DFT results

compound & symmetry & system & experimental value & method & remark & result \\
\hline
wurtzite AlN & P63mc, No. 186 & Cd-on-Al substitution & - & r²SCAN & - & transition level above valence band (+1/0) 0.02 eV; transition level above valence band (0/-1) 0.64 eV \\
Y2(CN2)3 & C2/m & interstitial H & - & r2SCAN with HSE06 band edges & - & transition level above valence band (+1/-1) 2.31 eV; transition level below conduction band (+1/-1) 1.26 eV \\
C18H18Br2N2 & P21/c & C vacancy, site 4e at 0.19 0.09 0.39 & - & r2SCAN+rVV10 with HSE06 band edges & - & transition level above valence band (0/-1) 2.99 eV; transition level below conduction band (0/-1) 1.16 eV; transition level above valence band (-1/-2) 3.76 eV; transition level below conduction band (-1/-2) 0.39 eV \\
C40 CrSi2 & P6222 & P on Si's site & - & r2SCAN with HSE06 band edges & further charges may be stable & transition level above valence band (+1/0) 1.37 eV; transition level below conduction band (+1/0) 0.00 eV \\
Hf3O3N2 & Cm, No. 8 & interstitial H & - & DD-RSH-CAM & further charges may be stable & transition level above valence band (+1/-1) 3.38 eV; transition level below conduction band (+1/-1) 1.98 eV \\
α-HgS & - & S-on-Hg antisite defect & - & DD-RSH-CAM & further charges may be stable & transition level above valence band (+2/0) 0.72 eV; transition level below conduction band (+2/0) 1.63 eV \\
LuTaO4 & I41/a, No. 88 & Cl-on-O substitution & - & r2SCAN with HSE06 band edges & further charges may be stable & transition level above valence band (+1/0) 4.38 eV; transition level below conduction band (+1/0) 1.63 eV \\
TmOI & P4/nmm & interstitial I & - & HSE & further charges may be stable; 4f levels left out & transition level above valence band (+1/-1) 2.68 eV; transition level below conduction band (+1/-1) 1.59 eV \\
beta-Ga2O3 & - & Mg-on-Ga substitution, Wyckoff 4i, at 0.34 0 0.19 in direct coordinates & Ga2O3 (β, C2/m): defect level above the valence band 1.05 eV (for Mg, acceptor, peak specific to Mg doping, approximate, PICTS) & HSE & further charges may be stable & transition level above valence band (+1/0) 0.40 eV; transition level below conduction band (+1/0) 3.81 eV; transition level above valence band (0/-1) 0.81 eV; transition level below conduction band (0/-1) 3.40 eV \\
hexagonal GaN & - & missing Ga atom neighboring a Be-on-Ga substitution & - & r²SCAN & Be_Ga–v_Ga(-4) may not be converged; Be_Ga–v_Ga can rearrange into a lower defect & transition level above valence band (-3/-4) 2.60 eV \\
beta-HfMo2O8 & C2/c & interstitial Hf & - & DD-RSH-CAM & - & transition level above valence band (+4/+2) 3.08 eV; transition level below conduction band (+4/+2) 2.47 eV; transition level above valence band (+2/+1) 3.67 eV; transition level below conduction band (+2/+1) 1.88 eV; transition level above valence band (+1/0) 3.94 eV; transition level below conduction band (+1/0) 1.61 eV \\
diamond cubic Si & - & interstitial Cl neighboring substitutional Bi & - & HSE & Bi_Si–Cl_i(+2) is lower with its parts further apart & transition level above valence band (+2/0) 0.58 eV; transition level below conduction band (+2/0) 0.56 eV \\